First-principles data

Compound & Symmetry & Case & Method & Remark & Result \\
\hline
Sc3Ag4Zn4 & Immm & - & r2SCAN & - & avg. Bader vol. (Sc) 12.1 Å^3; avg. Bader vol. (Ag) 21.5 Å^3; avg. Bader vol. (Zn) 18.3 Å^3 \\
MnCa$_2$KCl$_8$ & P2/m & - & r²SCAN+U+rVV10 shifted to the HSE06 gap & - & theoretical absorption edge offset above E$_g$ 0.09 eV; photon energy hν at the 10 per micron onset of direct absorption 3.04 eV; direct optical absorption coefficient α at λ = 589 nm 0.00 per μm; ideal solar cell efficiency η (thickness L = 0.5 μm, direct absorption) 16.7 % \\
AuAs$_2$Te & P2/m & - & r2SCAN & - & hyperbolic bandwidth 0.00 eV; average imaginary part of the interband relative permittivity (800–2500 nm) 46 \\
SnGe3Si8 & P3m1 & - & r2SCAN & - & minimum optical phonon frequency ω$_{min}$ at the Γ point (imaginary modes negative) 50.84 cm⁻¹; lattice thermal conductivity at 300 K, averaged over x, y and z 47.68 W/(m·K); κ$_L$ perpendicular to c at 300 K 59.49 W/(m·K); average lattice thermal conductivity of the isotopically pure crystal at 300 K 56.67 W/(m·K) \\
Cd$_5$Ag & Cm & - & r²SCAN with the coupling to phonons & - & Sommerfeld coefficient γ (r2SCAN, SOC-corrected where applicable) 3.64 mJ/(mol K²) \\
Hf2Zn & I4/mmm & Ta substituting for Hf, 1 in 18 & r2SCAN & - & lattice parameter a 3.229 Å; c 11.13 Å; mean distance between the dopant and its 12 nearest neighbours 3.030 Å; change in cell volume per atom -0.888 % \\
Ga$_3$ZnTi$_4$ & Fmmm & (110) surface & r2SCAN & - & surface energy σ 1.80 J/m^2 \\
(NH4)2VF5 & Pnma & - & r²SCAN+U+rVV10 & - & mean atoms-in-molecules (AIM) charge on N -1.17 e; mean atoms-in-molecules (AIM) charge on H 0.51 e; mean atoms-in-molecules (AIM) charge on V 2.11 e; mean atoms-in-molecules (AIM) charge on F -0.77 e \\
InIrRuSc & Pmmm & - & r2SCAN & - & real relative permittivity (n² − k²) at 633 nm 7.1; imaginary part of the dielectric function at 633 nm 18 \\
Ga$_2$ScGe & P4/mmm & - & r2SCAN & - & bulk modulus 84 GPa \\
B11 CuTi & - & +1.5% (110) biaxial strain & PBEsol & - & density of states within about 0.2 eV of the Fermi energy 0.610 states/eV per atom; mean carrier speed at the Fermi energy 3.882 10⁵ m/s; strain energy 5.150 meV per atom; ⟨σ$_∥$⟩ (tension positive) 3.870 GPa \\
LiCa4P3N6 & Im-3m & on the lattice of LiCa4B3N6 & HSE06 & - & minimum optical phonon frequency ω$_{min}$ at the Γ point (imaginary modes negative) -713.8 cm⁻¹ \\
AuIrV$_6$ & Pm$\bar{3}$ & - & r2SCAN & - & theoretical band gap with SOC 0.00 eV \\
Au$_5$MgCa & I$\bar{4}$m2 & - & r2SCAN & - & real relative permittivity (n² − k²) at 633 nm -12; imaginary part of the dielectric function at 633 nm 17 \\
SnPb3SeSTe2 & Pm & (2,2) superlattice & r²SCAN+rVV10 & doubtful: the cells may differ in a second way, such as a distortion that only some of them made, so their differences needn't come from the stated change & 50th-percentile optical transition energy 2.488 eV \\
monoclinic CoGe & C2/m & (31-2) surface, ending in Ge over CoGe & r2SCAN & - & displacement of surface germanium atoms away from the middle of the slab 0.11 Å \\